## BCrO4Sr (Ccc2)
PBE+U results
remark: another spin order may be lower
magnetic moment: 3.00 μB/formula unit

## RhIn6 (Pmn21)
PBEsol results
magnetic moment: 0.00 μB/formula unit

## lanthanum(III) tungstate (C2/c)
r2SCAN results
magnetic moment: 0.00 μB/formula unit

## rhombohedral Cr2S3 (R-3)
r2SCAN results
remark: the magnetic order is undecided
magnetic moment: 0.00 μB/formula unit

## BiSc3Te2 (Cmcm)
r2SCAN+rVV10 results
magnetic moment: 0.00 μB/formula unit

## Al2IrPd2Tl (P4/nmm)
r2SCAN results
magnetic moment: 0.00 μB/formula unit

## Nb2ScZn2 (I4/mmm)
r2SCAN results
remark: the magnetic order is undecided
magnetic moment: 0.00 μB/formula unit

## Cd6Nd2S9 (P31m)
r2SCAN results
remark: 4f moments left out
magnetic moment: 0.00 μB/formula unit